Computed values

r²SCAN gives Ba2IrPdIn4 (No. 38) an energy above the convex hull of 0.0 meV atom⁻¹, a cohesive energy per atom of 3.71 eV per atom, a N(E_F) of 0.46 per eV per atom, a γ_band of 8.64 mJ/(mol K²), a crystallographic density D_x of 8.02 g/cm^3 and a heat of formation with spin-orbit effects included of -0.591 eV per atom.

r²SCAN+rVV10 predicts that SnGe2Te4 (No. 12) has an energy above the convex hull of 65 meV atom⁻¹, a cohesive energy per atom of 3.16 eV per atom, a N(E_F) of 0.37 per eV per atom, a γ_band of 6.16 mJ/(mol K²), a crystallographic density D_x of 6.19 g/cm^3 and a heat of formation with spin-orbit effects included of -0.067 eV per atom.

r²SCAN predicts that Y3Fe2 (No. 127) has an energy above the convex hull of 162 meV atom⁻¹, a cohesive energy per atom of 4.18 eV per atom, a N(E_F) of 1.04 per eV per atom, a γ_band of 12.30 mJ/(mol K²) and a crystallographic density D_x of 5.24 g/cm^3.

r²SCAN+rVV10 predicts that Dy5Sb3 (No. 193) has an energy above the convex hull of 0.0 meV atom⁻¹, a N(E_F) of 0.68 per eV per atom, a γ_band of 12.80 mJ/(mol K²), a crystallographic density D_x of 9.11 g/cm^3, a M_tot (excl. 4f) of 0.00 μB per formula unit and a heat of formation with spin-orbit effects included of -1.114 eV per atom.

r²SCAN gives Sr2TiRuO6 (No. 123) an energy above the convex hull of 15 meV atom⁻¹, a cohesive energy per atom of 5.91 eV per atom, a N(E_F) of 0.12 per eV per atom, a γ_band of 2.8 mJ/(mol K²) and a crystallographic density D_x of 5.80 g/cm^3.

r²SCAN predicts that NbMoGe (No. 62) has an energy above the convex hull of 59 meV atom⁻¹, a cohesive energy per atom of 5.63 eV per atom, a N(E_F) of 0.67 per eV per atom, a γ_band of 4.74 mJ/(mol K²) and a crystallographic density D_x of 8.96 g/cm^3.

r²SCAN gives johachidolite (CaAlB3O7) a molar heat capacity at constant volume at 50 K of 10 J/(mol K), a molar heat capacity at constant volume at 100 K of 41 J/(mol K), a molar heat capacity at constant volume at 200 K of 109 J/(mol K), a molar heat capacity at constant volume at 298 K of 163 J/(mol K), a molar heat capacity at constant volume at 600 K of 246 J/(mol K) and a molar heat capacity at constant volume at 1000 K of 277 J/(mol K).

Experimentally, SiS2 (Ibam) has a standard entropy of 80 J/(mol K). r²SCAN gives HP3-SiS2 a phonon entropy S_ph(50 K) of 5.4 J/(mol K), a phonon entropy S_ph(100 K) of 19.5 J/(mol K), a phonon entropy S_ph(200 K) of 46.8 J/(mol K), a phonon entropy S_ph(298 K) of 69.0 J/(mol K), a phonon entropy S_ph(600 K) of 115.5 J/(mol K) and a phonon entropy S_ph(1000 K) of 152.4 J/(mol K).

r²SCAN gives HfNb2Al (No. 11) an energy above the convex hull of 55 meV atom⁻¹, a cohesive energy per atom of 5.92 eV per atom, a N(E_F) of 0.79 per eV per atom, a γ_band of 7.44 mJ/(mol K²), a crystallographic density D_x of 8.69 g/cm^3 and a heat of formation with spin-orbit effects included of -0.216 eV per atom.

PBEsol+DMFT predicts that Hf6ZrTiP2 (No. 123) has a γ of 37.26 mJ/(mol K²).

r²SCAN gives LiBaHgF6 (No. 149) an energy above the convex hull of 76 meV atom⁻¹, a cohesive energy per atom of 3.64 eV per atom, a N(E_F) of 0.79 per eV per atom, a γ_band of 16.74 mJ/(mol K²), a crystallographic density D_x of 5.18 g/cm^3 and a heat of formation with spin-orbit effects included of -2.609 eV per atom.

PBEsol+DMFT predicts that TaNbW2Co8 (No. 156) has a γ of 57.04 mJ/(mol K²).